Simulation summary

Within r²SCAN+U, Mg4Mn5(AsO4)6 (space group I-4) is found to have a unit cell volume of 919.6 Å³ and a number of formula units Z of 2. La<sub>3</sub>Fe<sub>5</sub>HfO<sub>14</sub> (space group P321) was studied in PBE+U, where its unit cell volume equals 319.2 Å³ and its number of formula units Z equals 1. Within DFT-r2SCAN, Z-phase TaCrN (space group P4/nmm) is found to have a conventional cell volume of 66.29 Å³ and a number of atoms in the cell of 6. Within DFT (LDA), CH<sub>4</sub>N<sub>2</sub>Se (space group P-42<sub>1</sub>m) is found to have a volume of the unit cell (16 atoms) of 200.2 Å³. Within MACE-MPA-0 (machine-learned potential), AuLiGa<sub>2</sub> (space group Fm-3m) is found to have a volume of the conventional unit cell of 264.1 Å³ and a number of atoms in the cell of 16. Within HISS+SOC, Ca6ZrSe2S6 (space group Fm-3m) is found to have a cell volume V of 1505 Å³, a number of formula units Z of 4 and a volume per atom of 25.08 Å³. Within DFT-r2SCAN, Mg<sub>3</sub>Pb (space group Pm-3m) is found to have a unit cell volume of 92.80 Å³, a number of formula units Z of 1 and a volume per atom of 23.20 Å³. Within DFT-PBEsol, ScGaSi<sub>2</sub>O<sub>7</sub> (space group C2) is found to have a cell volume of 239.4 Å³, a number of atoms in the cell of 22 and a volume per atom of 10.88 Å³. In<sub>6</sub>Al<sub>2</sub>Sb<sub>3</sub>As<sub>5</sub> (space group R3m) was studied in DFT-PBEsol, where its unit-cell volume (hexagonal axes, 48 atoms) equals 1402 Å³. HfMnSn<sub>2</sub> (space group Cm) was studied in DFT-r2SCAN, where its volume of the conventional unit cell equals 1804 Å³, its number of formula units Z equals 22 and its volume per atom equals 20.50 Å³. mitrofanovite Pt3Te4 (space group R-3m) was studied in r²SCAN+rVV10, where its cell volume V (hexagonal axes, Z = 3) equals 497.3 Å³ and its volume per atom equals 23.68 Å³. Ga<sub>3</sub>Al<sub>5</sub>PAs<sub>7</sub> (space group R3m) was studied in MACE-MPA-0 (machine-learned potential), where its unit-cell volume (hexagonal axes) equals 1109 Å³ and its number of atoms in the cell equals 48. Within r²SCAN+U, PbMnOsO<sub>6</sub> (space group P-31c) is found to have a unit cell volume (18 atoms) of 236.3 Å³. Pt<sub>3</sub>Pb<sub>3</sub>Se<sub>5</sub>Te (space group P3m1) was studied in DFT-r2SCAN, where its unit cell volume (12 atoms) equals 290.4 Å³ and its volume per atom equals 24.20 Å³. Within PET-OMAD-S (machine-learned potential), Li2Mg3As2Te (space group P4/mmm) is found to have a conventional cell volume of 160.3 Å³ and a number of atoms in the cell of 8. Within DFT-r2SCAN, Si2Se (space group Pmmn) is found to have a unit cell volume of 137.9 Å³, a number of formula units Z of 2 and a volume per atom of 22.98 Å³. K<sub>2</sub>TaNbO<sub>6</sub> (space group P4/mmm) was studied in DFT-PBEsol, where its unit cell volume equals 126.7 Å³, its number of formula units Z equals 1 and its volume per atom equals 12.67 Å³. Within DFT-PBEsol, CdHg<sub>3</sub>Tl<sub>4</sub>Cl<sub>4</sub> (space group I-42m) is found to have a volume of the conventional unit cell of 670.8 Å³, a number of formula units Z of 2 and a volume per atom of 27.95 Å³. Within SevenNet-0 (machine-learned potential), Mn<sub>3</sub>Pb (space group P6<sub>3</sub>/mmc) is found to have a unit cell volume (Z = 2) of 134.9 Å³. Within MACE-MPA-0 (machine-learned potential), Fe<sub>4</sub>Co<sub>4</sub>CN (space group P4/mmm) is found to have a unit cell volume (10 atoms) of 104.4 Å³. Within r²SCAN+U, LiCrVF<sub>6</sub> (space group P4<sub>2</sub>nm) is found to have a volume of the unit cell of 200.3 Å³ and a number of formula units Z of 2. TiFe (space group Pm-3m) was studied in DFT-r2SCAN, where its volume of the conventional unit cell equals 25.39 Å³, its number of atoms in the cell equals 2 and its volume per atom equals 12.69 Å³. CdHg<sub>2</sub>Zn<sub>2</sub>S<sub>5</sub> (space group Cm) was studied in DFT-HSE06, where its volume of the conventional unit cell (20 atoms) equals 466.3 Å³ and its volume per atom equals 23.31 Å³. Within MACE-MPA-0+D3(BJ) (machine-learned potential), PbMgBr<sub>2</sub>I<sub>2</sub> (space group Pmm2) (remark: doubtful: it relaxed to a cell whose proportions differ from the given one's by over 8%) is found to have a unit cell volume of 233.7 Å³ and a number of atoms in the cell of 6. Within DFT-r2SCAN, boron oxide (B<sub>2</sub>O<sub>3</sub>) (space group R-3c) is found to have a conventional cell volume (hexagonal axes) of 1187 Å³ and a number of formula units Z of 18. Within DFT-r2SCAN, KFeTe<sub>2</sub> (space group C2/c) is found to have a unit cell volume (Z = 4) of 547.8 Å³ and a volume per atom of 34.24 Å³. Within DFT-r2SCAN, cuprous oxide (Cu<sub>2</sub>O) (space group Pn-3m) is found to have a conventional cell volume of 76.54 Å³ and a number of atoms in the cell of 6. Cs<sub>2</sub>HgSe<sub>2</sub> (space group Pbam) was studied in vdW-DF2, where its conventional cell volume equals 447.5 Å³ and its number of formula units Z equals 2. Y<sub>3</sub>Rh<sub>2</sub>Si<sub>4</sub> (space group C2/m) was studied in DFT-r2SCAN, where its unit cell volume (Z = 2) equals 336.4 Å³ and its volume per atom equals 18.69 Å³. Within DFT-PBEsol, Pt<sub>2</sub>Ge (space group P6<sub>3</sub>/mmc) is found to have a unit cell volume (6 atoms) of 91.93 Å³. Within r²SCAN+rVV10, Hf<sub>2</sub>Mn<sub>2</sub>Al<sub>3</sub> (space group P6/mmm) (remark: not the ground state) is found to have a volume of the conventional unit cell of 118.4 Å³ and a number of atoms in the cell of 7. trigonal titanium ruthenium cobalt silicide (TiRuCo2Si5) (space group P3m1) was studied in DFT-r2SCAN, where its volume of the conventional unit cell equals 124.4 Å³ and its number of atoms in the cell equals 9.